Crystal	Space group	Theory	α at 589 nm (direct transitions only) [per μm]	Ideal solar cell efficiency η (thickness L = 0.5 μm, direct absorption) [%]
spinel ZnCr2Se4	-	r2SCAN shifted to the HSE06 gap	4.7	16.9
LiLaNiSn	F-43m, cubic	r2SCAN shifted to the HSE06 gap	58	12.9